First-principles data

orthorhombic C$_2$N$_4$PbSr (#26)
functional: r2SCAN
total magnetic moment per atom: 0.0 μB/atom

orthorhombic titanium tantalum osmium silicide (TiTa$_2$Os$_3$Si$_3$) (#46)
functional: PBE
total magnetic moment per atom: 0.0 μB/atom

cubic actinium platinum antimonide (AcPtSb) (#216)
functional: r2SCAN
total magnetic moment per atom: 0.0 μB/atom

sulvanite-type copper tantalum selenide
functional: r2SCAN
total magnetic moment per atom: 0.0 μB/atom

orthorhombic RuBe$_3$ intermetallic (#59)
functional: r2SCAN
total magnetic moment per atom: 0.0 μB/atom

monoclinic manganese scandium oxide (MnScO$_3$) (#14)
functional: r²SCAN+U
remark: the magnetic order is undecided
total magnetic moment per atom: 0.8 μB/atom

tetragonal CaAu$_2$InAl intermetallic (#129)
functional: r2SCAN
total magnetic moment per atom: 0.0 μB/atom

monoclinic sodium manganese vanadium sulfide (NaMnV$_2$S$_6$) (#12)
functional: r2SCAN
total magnetic moment per atom: 0.0 μB/atom